crystal	symmetry	case	method	volume [A^3/atom]
AsSeCl	P6$_{3}$mc	-	r²SCAN+D4	24.2
AgZn$_{4}$As$_{3}$ (silver zinc arsenide)	R-3m	-	PET-OMAD-S (machine-learned potential)	18.6
AlGa$_{3}$N$_{2}$P$_{2}$	Cmm2	-	r²SCAN-L	15.4
PoSe$_{2}$	Pbca	-	HSE06+D3	30.3
LuBiCl$_{6}$ (lutetium bismuth chloride)	Amm2	-	DFT (r2SCAN)	25.3
fcc Ar	Fm-3m	at 2 GPa	DFT-LDA	25.5
Ga$_{2}$CuLiSeS$_{3}$	P1	-	DFT (PBEsol)	19.6
Zn$_{4}$SSe$_{3}$	I-42m	+1% axial strain in the [001] direction	PET-MAD-S 1.6+D3(BJ) (machine-learned potential)	21.6
Na$_{2}$IrN (sodium iridium nitride)	P3$_{1}$21	-	r²SCANh	15.6
Pb$_{3}$GeSe$_{4}$	Pm	ordered, space group P1	r²SCAN+rVV10	29.9
Zn$_{4}$HgSSe$_{4}$	R3m	-	PET-OMat-S (machine-learned potential)	24.2
Fe2ZrO5	Cmcm	-	r²SCAN+U	12.4